First-principles data

* Zr₂CuP (Amm2): DFT-r2SCAN real dielectric function ε1(633 nm) 8.5, imaginary part of the relative permittivity at 633 nm 17
* TmPt₂Si₂ (I4/mmm): DFT-r2SCAN real dielectric function ε1(633 nm) -3.6, imaginary part of the relative permittivity at 633 nm 13
* InGe6Se8 (R-3): r²SCAN+rVV10 real dielectric function ε1(633 nm) 14, imaginary part of the relative permittivity at 633 nm 8.1
* HfTi₂Pd₂ (I4/mmm): DFT-r2SCAN real dielectric function ε1(633 nm) -5.8, imaginary part of the relative permittivity at 633 nm 24
* AgIn₄Sn (Fddd): DFT-r2SCAN real dielectric function ε1(633 nm) -36, imaginary part of the relative permittivity at 633 nm 18
* PdPt2Ga2 (C2/m): DFT-r2SCAN real dielectric function ε1(633 nm) -7.3, imaginary part of the relative permittivity at 633 nm 16
* ordered Hf₀.₂Ti₀.₈Rh (P4/mmm): DFT-r2SCAN real dielectric function ε1(633 nm) 1.6, imaginary part of the relative permittivity at 633 nm 16
* Pt2TiAl (I4/mmm): DFT-r2SCAN real dielectric function ε1(633 nm) 5.3, imaginary part of the relative permittivity at 633 nm 18